Calculated properties

| Crystal | Symmetry | Case | Functional | Formation energy (charge 0, Fermi level at VBM) [eV] | Formation energy (charge -1, Fermi level at VBM) [eV] |
|---|---|---|---|---|---|
| Ag3 N1 O3 Se1 | R3c | C at the N position (C<sub>N</sub>), in equilibrium with the phases into which the crystal would decompose | r2SCAN with HSE06 band edges | 4.14 | 5.38 |